First-principles data

According to r2SCAN with spin–orbit coupling, holes in In4As3P (P-43m) (remark: The undoped crystal's own electrons and holes change the coefficient by 10 μV/K or more up to 10¹⁸ per cm³ at 600 K and up to 10¹⁹ at 900 K, and the second set's often at heavier doping and lower temperature too. Those values, of which some even have their sign reversed, hang on the gap, and on giving electrons and holes the same relaxation time. r2SCAN usually makes a gap too narrow. HSE06 gives these bands a gap of 0.57 eV) has a thermoelectric power at 300 K and a carrier density of 1e+18 cm⁻³ of 452 uV/K, a thermoelectric power at 300 K and a carrier density of 1e+19 cm⁻³ of 260 uV/K, a thermoelectric power at 300 K and a carrier density of 1e+20 cm⁻³ of 109 uV/K and a thermoelectric power at 300 K and a carrier density of 1e+21 cm⁻³ of 43 uV/K.
At the r²SCAN level, GdRuO4 (C2/c) (at 600 K) shows a κ_lat of 3.9 W/mK, a lattice thermal conductivity κl in the absence of isotopic disorder of 3.9 W/mK, a lattice thermal conductivity at a crystallite size of 100 nm of 3.0 W/mK, a thermal diffusivity of the lattice of 1.2 mm²/s, a constant-volume heat capacity of 3.14 MJ/(m³ K) and an anharmonic phonon linewidth as a percentage of phonon frequency (weighted by heat capacity) of 3.2.
According to r2SCAN+rVV10, the cubic CoAl (110)/monoclinic As2Se3 (010) interface has a shortest interatomic distance across the interface of 2.25 angstrom and a dipole-induced potential shift at the interface of -0.21 eV.
According to r²SCAN, RbCdRhF6 (Imma) has a minimum Rh–F interatomic distance of 1.97 angstrom, a minimum Cd–F interatomic distance of 2.18 angstrom and a minimum Rb–F interatomic distance of 2.99 angstrom.